Calculated properties

According to DFT-r2SCAN, HfTi2Si (Cmcm) has a Hf 5d contribution to N(EF) in states per eV per Hf atom of 0.73, a Ti 3d contribution to N(EF) in states per eV per Ti atom of 1.15 and a Si 3p contribution to N(EF) in states per eV per Si atom of 0.13.
At the DFT-r2SCAN level, ZrNb2Fe9 (R-3m) shows a Zr 4d contribution to N(EF) in states per eV per Zr atom of 0.37, a Nb 4d contribution to N(EF) in states per eV per Nb atom of 1.33 and a Fe 3d contribution to N(EF) in states per eV per Fe atom of 0.43.
At the DFT-r2SCAN level, Gd4Zn3Si5 (Pmm2) shows a Gd 5d contribution to N(EF) in states per eV per Gd atom of 0.55, a Gd 4f contribution to N(EF) in states per eV per Gd atom of 0.027, a Zn 3d contribution to N(EF) in states per eV per Zn atom of 0.009 and a Si 3p contribution to N(EF) in states per eV per Si atom of 0.096.
According to DFT-r2SCAN, MgFePt2 (P4/mmm) has a Fe 3d contribution to N(EF) in states per eV per Fe atom of 0.50 and a Pt 5d contribution to N(EF) in states per eV per Pt atom of 0.12.
According to DFT-r2SCAN, TiCu5Zn4 (P4/mmm) has a Ti 3d contribution to N(EF) in states per eV per Ti atom of 1.22, a Cu 3d contribution to N(EF) in states per eV per Cu atom of 0.093 and a Zn 3d contribution to N(EF) in states per eV per Zn atom of 0.007.
According to DFT-r2SCAN, Fe3Ni3Ir2 (Immm) has a Fe 3d contribution to N(EF) in states per eV per Fe atom of 0.72, a Ni 3d contribution to N(EF) in states per eV per Ni atom of 0.67 and an Ir 5d contribution to N(EF) in states per eV per Ir atom of 1.13.
At the DFT-r2SCAN level, MnIn2Ti2S6 (C2/m) shows a Mn 3d contribution to N(EF) in states per eV per Mn atom of 0.037, an In 5s contribution to N(EF) in states per eV per In atom of 0.009, an In 5p contribution to N(EF) in states per eV per In atom of 0.020, a Ti 3d contribution to N(EF) in states per eV per Ti atom of 0.28 and a S 3p contribution to N(EF) in states per eV per S atom of 0.017.
According to DFT-r2SCAN, Ta4WS8 (P6_3/mmc) has a W 5d contribution to N(EF) in states per eV per W atom of 0.30, a Ta 5d contribution to N(EF) in states per eV per Ta atom of 0.067 and a S 3p contribution to N(EF) in states per eV per S atom of 0.029.